Calculated properties

At the r2SCAN+rVV10, for its lowest face level, tetragonal LaSc₂₆Bi₁₃ (P4mm, #99) shows a surface energy of 0.82 J m⁻² and a WF of 3.42 eV. At the r2SCAN+rVV10, for its lowest face level, hexagonal Ba₉Ga₈C₄₈ (P6̄m2, #187) shows a surface energy of 0.29 J m⁻² and a WF of 1.71 eV.